Computed values

Calculations on ordered Hf₀.₅Zr₀.₅O₂ (space group Pmmn, No. 59) (+0.75% [010]/[100] shear strain) with GGA-PBEsol yield a lowest zone-centre optic mode frequency (negative when imaginary) of 37.74 1/cm, a lattice thermal conductivity at 300 K, averaged over x, y and z of 3.403 W/m-K and an orientation-averaged phonon thermal conductivity at 300 K for isotopically pure material of 3.407 W/m-K.
Calculations on tetragonal Cu₃NiS₄ (space group I4̄2m, No. 121) with r²SCAN yield a K0 of 88 GPa.
Calculations on the (011) facet of orthorhombic Co₄HfSc₃ (space group Pmmm, No. 47) (half a plane of ScCo termination above ScCo and HfCo) with r²SCAN yield an isotropic surface stress f (tensile positive) of 1.0 N/m.
With r²SCAN, we obtain for Ru on InAs(001) an interfacial energy σ of 1.24 J m-2.